Simulation summary

Within PET-OMat-S+D3(BJ) (machine-learned potential), monoclinic In₆Te₃Se₂S (Cm) is found to have a cell volume V of 762.5 Å³ and a number of formula units Z of 2.

cubic Co₄Ti₃Ni (Im-3m) was studied in r²SCAN+rVV10, where its cell volume (16 atoms) equals 196.1 Å³.

Within DFT-PBEsol, monoclinic Ba₂SrAu₂Zn₂As₄ (C2/m) is found to have a unit cell volume (44 atoms) of 1089 Å³.

Within PBE+D3, tetragonal ordered Zn₀.₅Cd₀.₅Te (P-4m2) is found to have a cell volume (4 atoms) of 127.8 Å³.

LuCuO3 (Cmcm) was studied in r²SCAN+U+rVV10, where its volume of the unit cell equals 226.0 Å³ and its number of formula units Z equals 4.

Within DFT-r2SCAN, YbVO4 (F-43m) is found to have a conventional cell volume (Z = 4) of 669.4 Å³ and a volume per atom of 27.89 Å³.

Within r²SCAN+rVV10, tetragonal Ga₂AlAs₃ (I-4m2) is found to have a volume of the unit cell of 271.0 Å³ and a number of formula units Z of 2.

Within EAM (force field), monoclinic CuAgAl₁₂ (C2/m) is found to have a cell volume V (Z = 2) of 456.4 Å³ and a volume per atom of 16.30 Å³.